Calculations on CaCoGe2 (Cmcm) with r2SCAN yield a Ca 3d partial density of states at the Fermi level per eV per Ca atom of 0.32, a Co 3d partial density of states at the Fermi level per eV per Co atom of 1.00, a Ge 4s partial density of states at the Fermi level per eV per Ge atom of 0.043 and a Ge 4p partial density of states at the Fermi level per eV per Ge atom of 0.34.

With r2SCAN, we obtain for Ca3HfO5 (P2_1/c) a ΔHf of -3.4 eV per atom.

Calculations on the (011) surface of LiIrB (Fddd) (ending in Ir over B) with r2SCAN yield a WF of 4.5 eV.

Calculations on TaZrMn4 (F-43m) with PBEsol yield a wavenumber of the lowest-lying optical phonon at the Brillouin zone centre (negative if imaginary) of 130.2 cm⁻¹.